DFT results

Task: estimate the r2SCAN+rVV10 result for monoclinic CsTl₂ZrBr₈ (P2/m).
Answer: electrons per atom (filled shells, Cs 5p) 6.0, band centre from the Fermi level (filled shells, Cs 5p) -7.64 eV, electrons per atom (filled shells, Tl 6s) 2.0, band centre from the Fermi level (filled shells, Tl 6s) -3.96 eV, electrons per atom (filled shells, Tl 6p) 0.8 and electrons per atom (filled shells, Zr 4d) 2.5